| Formula | Symmetry | Functional | Result |
|---|---|---|---|
| BaCu2Te2 | #70 | HSE06 | calculated E_g^dir 1.39 eV; calculated band gap in the presence of spin-orbit coupling 1.25 eV; calculated E_g^dir (with SOC) 1.25 eV |
| MgMnF4 | #14 | HSE06 | calculated E_g^dir 5.59 eV |
| Ca2NbN3 | C2/c | HSE06 | calculated E_g^dir 2.05 eV; calculated band gap in the presence of spin-orbit coupling 1.85 eV |
| KNaCmNbO5 | P4/nmm | HSE06 | calculated E_g^dir 4.19 eV; calculated band gap in the presence of spin-orbit coupling 3.91 eV |
| Rb3Au3Sb2 | #166 | HSE06 | calculated E_g^dir 1.70 eV; calculated band gap in the presence of spin-orbit coupling 1.46 eV; calculated E_g^dir (with SOC) 1.64 eV |
| yttrium fluoroselenide | #187 | HSE06 | calculated E_g^dir 2.31 eV; calculated band gap in the presence of spin-orbit coupling 2.17 eV; calculated E_g^dir (with SOC) 2.17 eV |
| CH7N3O4S | #14 | HSE06 | calculated E_g^dir 7.24 eV; calculated band gap in the presence of spin-orbit coupling 7.24 eV |
| PbCuNiF6 | #163 | HSE06 | calculated E_g^dir 4.03 eV; calculated band gap in the presence of spin-orbit coupling 4.02 eV |
| ZnBeTe2 | #31 | HSE06 | calculated E_g^dir 2.67 eV; calculated band gap in the presence of spin-orbit coupling 2.30 eV; calculated E_g^dir (with SOC) 2.42 eV |
| Ce2MnSe4 | #4 | HSE06 | calculated E_g^dir 2.35 eV |
| NaAgTlGaPo4 | #82 | HSE06+D3 | calculated E_g^dir 0.09 eV; calculated density 7.26 g/cm^3; E_hull (compound itself excluded from the hull) 181 meV/atom |
| Rb2Bi2S3F2 | #12 | r2SCAN+rVV10 | calculated E_g^dir 1.81 eV; calculated band gap in the presence of spin-orbit coupling 1.08 eV |
| KNa5Se3 | #63 | r2SCAN+rVV10 | calculated E_g^dir 2.51 eV |
| C15H14Cl2 | #2 | r2SCAN+rVV10 | calculated E_g^dir 3.71 eV |
| Ba2AcPaN4 | #10 | HSE06 | calculated E_g^dir 0.68 eV; calculated band gap in the presence of spin-orbit coupling 0.27 eV; calculated E_g^dir (with SOC) 0.45 eV |
| Cs2NaRuOF5 | I4mm | HSE06 | calculated E_g^dir 3.36 eV |